Calculated properties

Formula & Symmetry & Method & Result \\
\hline
K3LuB24 & Amm2 & r²SCAN & bulk resistivity times mean free path along the axis where the product is largest 135 ×10⁻¹⁶ Ω m² \\
Sc3IrSi3 & Pnma & r²SCAN & shear modulus 87.1 GPa; Young's modulus of elasticity 215 GPa; Poisson's ratio ν 0.23; crystal density 5.73 g/cm^3; incompressibility K 135 GPa; A$_U$ 0.07 \\
ScTa4Ru5 & P4/mmm & r²SCAN & interband part of Im ε(ω) at a photon energy of 0.5 eV 92; interband part of Im ε(ω) at a photon energy of 0.75 eV 44; interband part of Im ε(ω) at a photon energy of 1 eV 25; interband part of Im ε(ω) at a photon energy of 1.25 eV 22; interband part of Im ε(ω) at a photon energy of 1.5 eV 18; interband part of Im ε(ω) at a photon energy of 2 eV 18 \\
TlPr(SO₄)₂ & R-3 & r²SCAN & atomic volume 15.8 Å³/atom \\